Calculations on CoCuNi₂Pd₄ in P4mm with DFT-LDA yield a magnetic moment of 0.56 μB/atom.
Calculations on AgKNaSb in P2₁/m with r²SCAN+rVV10 yield a volume of 29.4 Å³/atom.